1. AlLa2O6V (P4/mmm): DFT (PBE) (remark: another spin order may be lower) magnetic moment 1.95 μB per formula unit
2. BiLi3S4 (P63/mmc): r²SCAN+rVV10 magnetic moment 0.00 μB per formula unit
3. LiLu2N8NaO24 (P1): hybrid DFT (HSE06) magnetic moment 0.00 μB per formula unit
4. SmN (Fm-3m): hybrid DFT (HSE06) (remark: other calculations of this phase find no net moment) magnetic moment 5.0 μB per formula unit
5. Au2Ge2U (I4/mmm): DFT (r2SCAN) (remark: not the ground state; doubtful: the cells may be in different spin or electronic states, so their differences needn't come from the stated change) magnetic moment 2.82 μB per formula unit
6. Cu12K3RbSe8 (R-3m): DFT (r2SCAN) magnetic moment 0.00 μB per formula unit
7. PdFe2 (I4/mmm): revTPSS magnetic moment 5.99 μB per formula unit
8. MoS4Ta2Te2 (R-3m): r²SCAN+rVV10 (remark: the magnetic order is undecided) magnetic moment 1.3 μB per formula unit
9. Heusler MoCo2Si (Fm-3m): DFT (r2SCAN) (remark: another spin order may be lower) magnetic moment 3.95 μB per formula unit
10. NdRu2P2 (I4/mmm): DFT (PBEsol) (remark: not the ground state) magnetic moment 3.43 μB per formula unit
11. Gd3Ni8Sn4 (P63mc): DFT (r2SCAN) magnetic moment 23.61 μB per formula unit
12. Al2FeMn (P4/mmm): DFT (r2SCAN) (remark: other calculations of this phase find no net moment) magnetic moment 2.81 μB per formula unit
13. CrMn3Mo4 (P4/mmm): DFT (r2SCAN) (remark: doubtful; another spin order may be lower) magnetic moment 4.75 μB per formula unit
14. CaFe2O4 (Pnma): PBE+U magnetic moment 0.00 μB per formula unit
15. GdYCu4 (Imm2): DFT (r2SCAN) magnetic moment 0.00 μB per formula unit
16. CaFeGeO6Sr (I-4m2): DFT (r2SCAN) (remark: another spin order may be lower) magnetic moment 4.00 μB per formula unit